1. magnesium cobalt manganese oxide Mg3CoMn6O16 [P3m1, #156]: DFT (PBEsol) (remark: not the ground state) total magnetic moment per formula unit 21.00 μB
2. barium iron titanium oxide BaFe2TiO6 [C2, #5]: r2SCAN+U magnetic moment 0.00 μB/formula unit
3. magnesium hafnate (MgHfO3) [R3c, #161]: DFT (r2SCAN) magnetic moment 0.00 μB per formula unit
4. Ni3SO6 [R3, #146]: LDA+U (remark: not the ground state) total magnetic moment 6.0 μB/formula unit
5. BaLaAlHfO6 [F-43m, #216]: DFT (r2SCAN) net moment per formula unit 0.00 μB
6. Ge5Te6 [R-3m]: r2SCAN+rVV10 magnetic moment per formula unit 0.00 μB
7. OsNiF6 [R-3]: DFT (r2SCAN) (remark: other calculations of this phase find no net moment) net magnetic moment per formula unit 4.0 μB
8. Pt3CTe [R-3, #148]: r2SCAN+rVV10 net magnetic moment per formula unit 0.00 μB
9. scandium silicide Sc2Si [Pnma, #62]: r2SCAN+rVV10 magnetic moment 1.81 μB per formula unit
10. Ca2C3 [C2/m]: DFT (r2SCAN) total magnetic moment 0.00 μB per formula unit
11. SrGe2 [P4332]: DFT (r2SCAN) total magnetic moment 0.00 μB per formula unit
12. palladium manganese boride PdMn3B2 [Fmm2, #42]: optB86b-vdW (remark: another spin order may be lower) magnetic moment 6.32 μB/formula unit